DFT results

CsCl-type cesium iodide in Pm-3m, #221
functional: TPSS
cell volume (Z = 1): 101.5 Å³
volume per atom: 50.76 Å³

Al8IrNi8Si2 in R3m, #160
functional: r2SCAN
cell volume (hexagonal axes, Z = 3): 698.8 Å³
volume per atom: 12.26 Å³

Ga7InN8 in P3m1, #156
functional: GFN1-xTB (tight binding)
cell volume: 214.6 Å³
number of formula units Z: 1

orthorhombic indium monosulfide
functional: SevenNet-0 (machine-learned potential)
remark: doubtful: it relaxed to a cell whose proportions differ from the given one's by over 8%
cell volume (8 atoms): 207.6 Å³

Al7Cu16LaCa5 in P4/mmm, #123
functional: r2SCAN
cell volume: 954.7 Å³
number of atoms in the cell: 58

AlRhPd2 in P4/mmm, #123
functional: HISS
cell volume: 56.22 Å³
number of atoms in the cell: 4

NiLu2BaO5 in Immm, #71
functional: MACE-MPA-0 (machine-learned potential)
cell volume: 240.4 Å³
number of formula units Z: 2
volume per atom: 13.36 Å³

pyrochlore lanthanum hafnium oxide
functional: MACE-MPA-0 (machine-learned potential)
cell volume (Z = 8): 1261 Å³